Computed values

| compound | symmetry | case | method | remark | result |
|---|---|---|---|---|---|
| Ba3AlF9 | Pnma | Ti on Al's site | r2SCAN with HSE06 band edges | - | unpaired electrons (charge +1) 0.00; unpaired electrons (charge 0) 1; unpaired electrons (charge -1) 2; unpaired electrons (charge -2) 3; unpaired electrons (charge -3) 2 |
| ZnDy2S4 | Pnma | Li substituting for Zn | r2SCAN with HSE06 band edges | further charges may be stable | unpaired electrons (charge 0) 1; unpaired electrons (charge -1) 0.00 |
| hawleyite (CdS) | - | S on the Cd site | r2SCAN with HSE06 band edges | further charges may be stable | unpaired electrons (charge +2) 0.00; unpaired electrons (charge +1) 1; unpaired electrons (charge 0) 0.00 |
| Cu4SiP8 | I4_1/a | Si vacancy defect | r2SCAN with HSE06 band edges | - | unpaired electrons (charge -2) 2; unpaired electrons (charge -3) 1; unpaired electrons (charge -4) 0.00 |
| 2H-WSe2 | P63/mmc | interstitial Al | r2SCAN+rVV10 with HSE06 band edges | further charges may be stable | unpaired electrons (charge +2) 1; unpaired electrons (charge +1) 0.00 |
| Cd2B2O5 | P-1 | N substituting for O, site 2i at 0.48 0.15 0.7 | r2SCAN with HSE06 band edges | - | unpaired electrons (charge +1) 0.00; unpaired electrons (charge 0) 1; unpaired electrons (charge -1) 0.00 |
| TiGa4O8 | C2/m | Nb substituting for Ti | r2SCAN with HSE06 band edges | further charges may be stable | unpaired electrons (charge +1) 0.00; unpaired electrons (charge 0) 1 |
| HgZnTe2 | P-4m2 | Co on Zn's site | r2SCAN+rVV10 with HSE06 band edges | - | unpaired electrons (charge 0) 3; unpaired electrons (charge -1) 2 |
| Cu2In2SeS3 | C2 | Cr on Cu's site | r2SCAN with HSE06 band edges | - | unpaired electrons (charge +1) 4; unpaired electrons (charge 0) 5 |
| BaAsSe3 | P2_1/c | N substituting for Se, site 4e at 0.13 0.19 0.95 | r2SCAN+rVV10 with HSE06 band edges | - | unpaired electrons (charge +1) 0.00; unpaired electrons (charge 0) 1; unpaired electrons (charge -1) 0.00 |
| ZnPtF6 | R-3 | O on F's site | r2SCAN with HSE06 band edges | - | unpaired electrons (charge +1) 2; unpaired electrons (charge 0) 1; unpaired electrons (charge -1) 0.00 |
| Ga5Lu3O12 | Ia-3d | Mg substituting for Lu | r2SCAN with HSE06 band edges | further charges may be stable | unpaired electrons (charge 0) 1; unpaired electrons (charge -1) 0.00 |